Simulation summary

HSE06 predicts that MgHg<sub>5</sub>SSe<sub>5</sub> (Cm) has a volume of the conventional unit cell (24 atoms) of 647.4 Å³.
r²SCAN predicts that Ni<sub>2</sub>BeH (P-4m2) has a volume of the conventional unit cell (Z = 2) of 61.92 Å³.
EAM (force field) gives Pt<sub>5</sub>Cu (Cmmm) a volume of the conventional unit cell of 171.6 Å³ and a number of formula units Z of 2.
PET-OMat-S (machine-learned potential) gives MnWC<sub>2</sub> (Amm2) a volume of the conventional unit cell (8 atoms) of 74.12 Å³.
r²SCAN predicts that RuIr<sub>4</sub> (I4/m) has a volume of the conventional unit cell of 140.5 Å³ and a number of formula units Z of 2.
PET-OMAD-S (machine-learned potential) gives PdPt<sub>2</sub>NiSi<sub>4</sub> (Pm) a volume of the conventional unit cell (Z = 1) of 112.5 Å³.
SOGGA gives Ru<sub>2</sub>GaAl (Fm-3m) a volume of the conventional unit cell of 210.7 Å³, a number of formula units Z of 4 and a volume per atom of 13.17 Å³.
r²SCAN gives KTaSiO<sub>5</sub> (Cm) a volume of the conventional unit cell (Z = 8) of 890.9 Å³.